Y3VB7 [Cmcm] | r2SCAN | magnetic moment: 0.02 μ_B/atom
hexagonal K3ReN3 [P63/m] | r2SCAN (remark: the magnetic order is undecided) | magnetic moment: 0.00 μ_B/atom